{"formula": "ZnBeS2", "sg": "Pca21", "xc": "DFT (r2SCAN)", "interband spacing to the next-higher band at the electron band edge [eV]": 0.13, "smallest energy separation to the next band among states near the valence band maximum [eV]": 0.00, "mh* along the lightest direction [m_e]": 0.84, "maximum eigenvalue of the hole effective-mass tensor [m_e]": 1.47, "energy separation between the VBM and the opposite-spin valence band edge [eV]": 0.00, "splitting between the top two valence bands at the VBM [eV]": 0.02}